Simulation summary

Cu3Au4Ga2 (C2/m) by r²SCAN → EFG Vzz (Ga) 1.82 ×10²¹ V/m², EFG asymmetry parameter η at the Ga site 0.24, magnitude of e²qQ/h at the Ga site 7.52 MHz, Ga NQR frequency ν_NQR (highest line) 3.80 MHz
BaAu3Ge (P4/nmm) by r²SCAN (remark: has imaginary modes; without LO-TO splitting) → highest Γ-point phonon frequency 204 cm⁻¹
GaSnPo (R-3m) by r2SCAN+rVV10 → density of states at the Fermi energy including spin-orbit interaction 0.04 per eV per atom
Li2MgIn2VO6 (C2/m), start: HSE06 by spin-polarised G₀W₀@HSE06 (with r2SCAN+U's spin-orbit coupling added) → fundamental gap from one-shot GW on top of HSE06 including spin–orbit effects 2.23 eV, splitting between majority- and minority-spin CBMs (HSE06-based G0W0, SOC included) 0.00 eV, HSE06+G0W0+SOC energy of the lowest empty d level relative to the conduction band minimum 3.79 eV
LiSb2F7 (Pnma) by r2SCAN+rVV10 shifted to the HSE06 gap → static refractive index n(0) 1.66, clamped-ion dielectric permittivity ε(∞) 2.75, refractive index at 589 nm 1.68, birefringence in the long-wavelength limit 0.092, birefringence at 589 nm 0.104, Vd 37
PbIBr (Pnma), point defect La_{Pb} by r2SCAN+rVV10 with HSE06 band edges (remark: further charges may be stable) → unpaired electron count at charge +1 0.00, unpaired electron count at charge 0 1
L12 ZrIr3 (Pm-3m) by r²SCAN → G-modulus 166 GPa, E 417 GPa, Poisson's ratio 0.26, crystallographic density Dx 17.9 g cm⁻³, incompressibility K 290 GPa, universal elastic anisotropy index 0.52
Y8C3NS4 (R-3m) by r²SCAN → real permittivity ε′ at 633 nm 7.7, imaginary relative permittivity (2nk) at 633 nm 5.5
In3GaP4 (I-42m) by PET-OMat-S+D3(BJ) (machine-learned potential) → atomic volume 24.1 Å^3/atom
MnFe3 (P63/mmc), point defect V_{Mn}[0], Wyckoff 2c, x = 1/3, y = 2/3, z = 0.25, Mn-rich growth by r²SCAN → unrelaxed formation energy E_f 1.86 eV, change in total magnetic moment 6.7 μ_B
La2Cl5 (P21/m) by HSE → theoretical band gap Eg 1.26 eV
NaGaTeS (I212121) by r2SCAN+rVV10 shifted to the HSE06 gap → static refractive index n(0) 2.36, clamped-ion dielectric permittivity ε(∞) 5.58, refractive index at 589 nm 2.52, birefringence in the long-wavelength limit 0.058, birefringence at 589 nm 0.050, Vd 11
Ba3Ti2O7 (I4/mmm) by r2SCAN+rVV10 → theoretical band gap Eg 2.32 eV
KHg(SCN)3 (P21/m) by HSE → theoretical lowest direct bandgap 3.18 eV, theoretical SOC-corrected band gap 3.09 eV, theoretical minimum direct band gap with spin-orbit coupling 3.18 eV
Sr3Ta6Si4O26 (P-62m) by r²SCAN (remark: signs depend on the cell's orientation) → electronic contribution to the Pockels coefficient r11 -0.19 pm/V
corundum-type Ti2O3 by optB86b-vdW → E_f -3.11 eV atom⁻¹ [experiment: formation enthalpy -367 kcal/mol, or -3.18 eV/atom (298 K)]